{"compound": "VCoAg", "space_group": "Imm2", "method": "PBE", "remark": "doubtful", "cell volume (Z = 2) [Å³]": 83.68}
{"compound": "ErFeO3", "space_group": "Pnma", "method": "r2SCAN+U", "cell volume [Å³]": 221.2, "number of formula units Z": 4}
{"compound": "InGa2AlS6", "space_group": "R3", "method": "SevenNet-l3i5 (machine-learned potential)", "cell volume (hexagonal axes) [Å³]": 585.7, "number of formula units Z": 3}
{"compound": "NbMoCo4", "space_group": "F-43m", "method": "MACE-MPA-0 (machine-learned potential)", "cell volume (Z = 4) [Å³]": 297.5}
{"compound": "Si3CGe2", "space_group": "P3m1", "method": "LDA", "cell volume [Å³]": 100.6, "number of formula units Z": 1}
{"compound": "InGa2Sb2Bi", "space_group": "P3m1", "method": "PET-OMAD-S (machine-learned potential)", "cell volume (6 atoms) [Å³]": 189.4}
{"compound": "HfPtGe", "space_group": "Pnma", "method": "PET-MAD-S 1.6 (machine-learned potential)", "cell volume (Z = 4) [Å³]": 201.4}
{"compound": "MnFe7B4", "space_group": "Cmm2", "method": "PBEsol", "cell volume [Å³]": 206.3, "number of formula units Z": 2}
{"compound": "BaMoF6", "space_group": "R-3", "method": "HSE06", "cell volume (hexagonal axes, Z = 3) [Å³]": 563.3}
{"compound": "Zr2Pt2Se5Te3", "space_group": "Pm", "method": "r2SCAN+rVV10", "cell volume (12 atoms) [Å³]": 302.9, "volume per atom [Å³]": 25.24}
{"compound": "LiAlZr2O6", "space_group": "Pmm2", "method": "SevenNet-l3i5 (machine-learned potential)", "cell volume (10 atoms) [Å³]": 133.3}
{"compound": "HfTa2C3", "space_group": "P2/m", "method": "r2SCAN", "cell volume [Å³]": 138.2, "number of atoms in the cell": 12}
{"compound": "ClF2", "space_group": "P-1", "method": "r2SCAN+rVV10", "cell volume [Å³]": 196.6, "number of formula units Z": 4}
{"compound": "Sr5N2SeS", "space_group": "Cm", "method": "r2SCAN", "cell volume [Å³]": 467.4, "number of atoms in the cell": 18, "volume per atom [Å³]": 25.97}
{"compound": "PtNiO4", "space_group": "P2/m", "method": "rVV10", "cell volume [Å³]": 66.34, "number of atoms in the cell": 6, "volume per atom [Å³]": 11.06}
{"compound": "Rb2MnSe2", "space_group": "Ibam", "method": "PET-OMat-S (machine-learned potential)", "cell volume (Z = 4) [Å³]": 684.8}